Computed values

SmBi [Fm-3m] was studied in r²SCAN (remark: 4f moments left out), where its net magnetic moment equals 0.0 μB/atom.

Within r²SCAN, Li3PtTl [R3m] is found to have a net magnetic moment of 0.0 μB/atom.